Simulation summary

Compound & Symmetry & Theory & Unit cell volume (hexagonal axes) [Å³] & Number of formula units Z \\
\hline
SrSnO3 & R-3 & rigid-ion Morse (force field) & 445.4 & 6 \\